Simulation summary

Ca2MgRh4P3 (space group P-4m2); r2SCAN meta-GGA; energy above the convex hull 52 meV atom⁻¹; energy of cohesion 4.75 eV atom⁻¹; Fermi-level density of states 0.36 per eV per atom; band value of the electronic specific heat coefficient 8.6 mJ/(mol K²); volumetric mass density 6.16 g cm⁻³
Sc5Pt4Au (space group P4/mmm); r2SCAN meta-GGA; energy above the convex hull 12 meV atom⁻¹; energy of cohesion 5.84 eV atom⁻¹; Fermi-level density of states 0.58 per eV per atom; band value of the electronic specific heat coefficient 13.7 mJ/(mol K²); volumetric mass density 11.07 g cm⁻³; E_form (SOC) -1.203 eV atom⁻¹
MnIrPtAl (space group I-4m2); r2SCAN meta-GGA; energy above the convex hull 72 meV atom⁻¹; energy of cohesion 5.73 eV atom⁻¹; Fermi-level density of states 0.20 per eV per atom; band value of the electronic specific heat coefficient 1.84 mJ/(mol K²); volumetric mass density 13.8 g cm⁻³; E_form (SOC) -0.806 eV atom⁻¹
TaRuZn (space group Cmcm); r2SCAN meta-GGA; energy above the convex hull 78 meV atom⁻¹; energy of cohesion 5.53 eV atom⁻¹; Fermi-level density of states 0.36 per eV per atom; band value of the electronic specific heat coefficient 2.52 mJ/(mol K²); volumetric mass density 12.44 g cm⁻³; E_form (SOC) -0.289 eV atom⁻¹
YPdAs (space group P63mc); r2SCAN meta-GGA; energy above the convex hull 17 meV atom⁻¹; energy of cohesion 4.99 eV atom⁻¹; Fermi-level density of states 0.12 per eV per atom; band value of the electronic specific heat coefficient 0.84 mJ/(mol K²); volumetric mass density 7.51 g cm⁻³
Y3AgCd3Ga2 (space group P-62m); r2SCAN meta-GGA; energy above the convex hull 0.0 meV atom⁻¹; energy of cohesion 3.24 eV atom⁻¹; Fermi-level density of states 0.37 per eV per atom; band value of the electronic specific heat coefficient 7.83 mJ/(mol K²); volumetric mass density 7.04 g cm⁻³
Cs2NpV3F12 (space group R-3m); r²SCAN+U; energy above the convex hull 49 meV atom⁻¹; Fermi-level density of states 0.16 per eV per atom; band value of the electronic specific heat coefficient 6.7 mJ/(mol K²); volumetric mass density 4.90 g cm⁻³; E_form (SOC) -3.319 eV atom⁻¹
Pd15Zn4Bi (space group P4/mmm); r2SCAN meta-GGA; energy above the convex hull 46 meV atom⁻¹; energy of cohesion 3.79 eV atom⁻¹; Fermi-level density of states 0.85 per eV per atom; band value of the electronic specific heat coefficient 40.0 mJ/(mol K²); volumetric mass density 11.39 g cm⁻³; E_form (SOC) -0.290 eV atom⁻¹